Computed values

SG4 gives TaNi₂Si₂ [No. 139] a min. optical phonon freq. at Γ (imag. as negative) of 138.5 cm-1.

r2SCAN+rVV10 predicts that Sr₂MnI₆ [No. 162] has a min. optical phonon freq. at Γ (imag. as negative) of 10.59 cm-1.

MACE-MPA-0 (machine-learned potential) predicts that Ag₂Ru₅ [No. 139] has a min. optical phonon freq. at Γ (imag. as negative) of 61.73 cm-1.

r²SCAN gives MgCaO₂ [No. 166] (-2.4% biaxial strain parallel to (0001), zero out-of-plane strain) a min. optical phonon freq. at Γ (imag. as negative) of 231.5 cm-1, a one-third of the trace of the high-frequency dielectric tensor of 3.384, a static refractive index n(0) averaged over directions of 1.840 and a birefringence Δn (n_e − n_o) of 0.011.

GGA-PBEsol gives lithium orthoarsenate (Li₃AsO₄) [No. 121] a min. optical phonon freq. at Γ (imag. as negative) of 243.9 cm-1, a one-third of the trace of the high-frequency dielectric tensor of 2.848, a static refractive index n(0) averaged over directions of 1.688 and a birefringence Δn (n_e − n_o) of 0.011.

N12 predicts that AuAgCl6 [R-3] (-0.5% biaxial strain in the (0001) plane) has a min. optical phonon freq. at Γ (imag. as negative) of 67.97 cm-1.

r2SCAN+rVV10 predicts that hafnium(IV) telluride (HfTe₂) [No. 186] has a min. optical phonon freq. at Γ (imag. as negative) of 16.28 cm-1.

GGA-PBEsol predicts that Tl2Ga3P3S3 [Pm] (on the lattice of Tl2In3P3S3) has a min. optical phonon freq. at Γ (imag. as negative) of 30.62 cm-1.

MACE-MPA-0+D3(BJ) (machine-learned potential) predicts that In₃GaSe₄ [No. 160] (+1.6% strain applied along the [11-20] axis) has a min. optical phonon freq. at Γ (imag. as negative) of 17.28 cm-1.

PET-OMAD-S (machine-learned potential) predicts that Ga₄AlAs₅ [No. 119] has a min. optical phonon freq. at Γ (imag. as negative) of 56.83 cm-1.

DFT-LDA predicts that Ga2GeS [R-3m] (on the lattice of Sc2GeS) has a min. optical phonon freq. at Γ (imag. as negative) of 66.93 cm-1.

r²SCAN gives AgK₂Rb₂F₅ [No. 12] a min. optical phonon freq. at Γ (imag. as negative) of 52.15 cm-1, a one-third of the trace of the high-frequency dielectric tensor of 2.205 and a static refractive index n(0) averaged over directions of 1.485.

SevenNet-l3i5 (machine-learned potential) gives Mn₄GaC [No. 97] (remark: not the ground state; doubtful: it relaxed to a cell whose proportions differ from the given one's by over 8%) a min. optical phonon freq. at Γ (imag. as negative) of -129.6 cm-1.

PET-OMAD-S (machine-learned potential) gives Ta₅WN₆ [No. 174] a min. optical phonon freq. at Γ (imag. as negative) of 152.4 cm-1.

MEAM (force field) gives B2 CoFe [No. 221] (-2.4% (110) biaxial strain) a min. optical phonon freq. at Γ (imag. as negative) of 275.6 cm-1.

PET-OMat-S (machine-learned potential) predicts that BaEu₃Zn₂ [No. 99] has a min. optical phonon freq. at Γ (imag. as negative) of 31.99 cm-1.

r²SCAN predicts that InGa2BAs4 [Pm] has a min. optical phonon freq. at Γ (imag. as negative) of 48.75 cm-1.

r2SCAN+rVV10 predicts that SnMoS4 [Cm] (+4.5% biaxial strain in the (100) plane) (remark: doubtful: this method may have relaxed the cell to another structure than the given one) has a min. optical phonon freq. at Γ (imag. as negative) of 69.47 cm-1.

MACE-MPA-0 (machine-learned potential) predicts that PtCuGa [No. 194] has a min. optical phonon freq. at Γ (imag. as negative) of 34.80 cm-1.

GGA-PBEsol predicts that SrCa₃Li₂ [No. 99] has a min. optical phonon freq. at Γ (imag. as negative) of 55.82 cm-1, a 300 K lattice-scattering resistivity in the basal plane of 13.33 uOhm cm, a c-axis resistivity due to electron-phonon scattering at 300 K of 14.41 uOhm cm, a total EPC strength λ of 0.159 and a mean free path of electrons at 300 K of 14.87 nm.

GGA-PBEsol predicts that BaSc₂Mg [No. 225] has a min. optical phonon freq. at Γ (imag. as negative) of 96.67 cm-1.

N12-SX predicts that NaRa₂O₆Br [No. 225] (-1.5% (001) biaxial strain) has a min. optical phonon freq. at Γ (imag. as negative) of 90.31 cm-1.

WC predicts that Zr2TiAu [P4/mmm] has a min. optical phonon freq. at Γ (imag. as negative) of 98.93 cm-1.

r²SCAN predicts that In₂Ga₂AsSb₃ [No. 8] (at a pressure of 3 GPa) has a min. optical phonon freq. at Γ (imag. as negative) of 35.70 cm-1.

HISS gives VRu [No. 65] a min. optical phonon freq. at Γ (imag. as negative) of -86.43 cm-1.

MEAM (force field) predicts that L12 PtNi₃ [No. 221] (+1% (001) biaxial strain) has a min. optical phonon freq. at Γ (imag. as negative) of 155.7 cm-1.

HSE predicts that Ca2AuGa3 [Cm] has a min. optical phonon freq. at Γ (imag. as negative) of 64.22 cm-1.

GGA-PBEsol predicts that NiAg₅ [No. 65] (+1.5% biaxial strain parallel to (001), zero out-of-plane strain) has a min. optical phonon freq. at Γ (imag. as negative) of 90.18 cm-1.

r²SCAN predicts that Au6InSb [I4/mmm] has a min. optical phonon freq. at Γ (imag. as negative) of 27.41 cm-1.

HSE gives CaZnSn [No. 186] (at a pressure of 0.5 GPa) a min. optical phonon freq. at Γ (imag. as negative) of 90.48 cm-1.

GGA-PBEsol gives PtNiGe₂Si₂ [No. 166] a min. optical phonon freq. at Γ (imag. as negative) of 57.97 cm-1.

EAM (force field) predicts that TiNiCu [No. 63] (remark: doubtful: it relaxed to a cell whose proportions differ from the given one's by over 8%) has a min. optical phonon freq. at Γ (imag. as negative) of 46.90 cm-1.